Computed values

DFT-r2SCAN predicts that Ti4FeN2 [Cmcm] has an average volume of titanium atoms by Bader partitioning of 9.7 Å³, an average volume of iron atoms by Bader partitioning of 19.8 Å³ and an average volume of nitrogen atoms by Bader partitioning of 11.5 Å³.
DFT-r2SCAN predicts that VRhAs [Pnma] has a hull distance of 0.0 meV/atom, a crystal binding energy relative to isolated atoms of 4.95 eV per atom and a density of 8.62 g/cm3.
r2SCAN+U predicts that K2CoNpO6 [I4/mmm] has a size of the spin moment per cobalt atom with spin-orbit interaction included of 2.17 μB and a size of the spin moment per neptunium atom with spin-orbit interaction included of 0.82 μB.
DFT-HSE06 predicts that SrAgScTe3 [C2/m] has a calculated minimum direct energy gap of 1.00 eV, a calculated electronic band gap E_g with SOC included of 0.68 eV and a calculated min. direct gap (incl. SOC) of 0.95 eV.
DFT-r2SCAN predicts that TaCoIr2 [P4/mmm] has a d(log moment)/d(log volume) of 3.84 and a modulus of hydrostatic compression of 274 GPa.
DFT-r2SCAN predicts that La6Pd5Ag [Immm] has an absorptive part of the interband relative permittivity at 3 eV of 8.5 and an absorptive part of the interband relative permittivity at 5 eV of 8.7.
DFT-PBEsol predicts that Ta10MoW [C2/m] has a lowest optical phonon frequency at Γ (imaginary shown as negative) of 70.85 cm-1.
DFT-r2SCAN predicts that Na2ZnB2O5 [C2/c] has a m*_DOS (electrons) of 0.52 m₀, an effective density of states at the conduction band edge at room temperature of 9.5e+18 per cm³, an energy of the next conduction band above the lowest one of 1.81 eV, a hole effective mass of 3.7 m₀, a m*_DOS,h of 7.1 m₀ and an effective density of states for holes at room temperature of 4.8e+20 per cm³.
Measurements on InP3O9 (phase not stated) find a band gap of 5.6 eV. DFT-HSE06 gives InP3O9 [Cc] a calculated E_gap of 6.6 eV.
DFT-PBEsol gives the (110) RuCo4Ni surface [Amm2] (6.4 Å thick layer) a net magnetization of 1.2 μB/atom.
r2SCAN with HSE06's shift predicts that a-B30C39N11H20 (at.%, ρ = 2.471 g/cm³) (remark: a learned potential made the glass; this method failed a lab check: refractive index) has a n(633 nm) of 2.736.
DFT-HSE06 predicts that the cubic GaP(110)/tetragonal Si3Ge(112) [diamond structure (110)] heterointerface (remark: not checked against measurements) has a valence band lineup (GaP measured from Si3Ge) of -0.66 eV and a conduction band lineup (GaP measured from Si3Ge) of 0.72 eV.
DFT-r2SCAN predicts that CaLa2Pd [Cmcm] has an EFG V_zz (Ca) of 1.87 ×10²¹ V/m², a η of the EFG at Ca of 0.06, an unsigned quadrupole coupling constant (QCC) of Ca of 1.85 MHz, a position of the highest-frequency peak in the calcium NQR spectrum of 0.396 MHz, an EFG V_zz (La) of 6.98 ×10²¹ V/m² and a η of the EFG at La of 0.89.
DFT-r2SCAN gives Ti2Ge3Si [Pmma] a Ge–Ge nearest-neighbor distance of 2.54 Å, a minimum germanium–silicon bond distance d_min of 2.56 Å and a minimum titanium–germanium bond distance d_min of 2.64 Å.
r2SCAN+rVV10 shifted to the HSE06 gap gives NH4BeF3 [P21/c] a threshold energy for direct absorption of 1 per micrometer of 9.40 eV, a calculated absorption onset energy minus bandgap of 0.22 eV, a threshold energy for direct absorption of 10 per micrometer of 10.15 eV, a direct optical absorption coefficient α at λ = 589 nm of 0.00 per μm and an ideal solar cell efficiency η (thickness L = 0.5 μm, direct absorption) of 0.0 %.
DFT-r2SCAN gives LaTiVN4 [P21/c] an E_form of -1.5 eV per atom.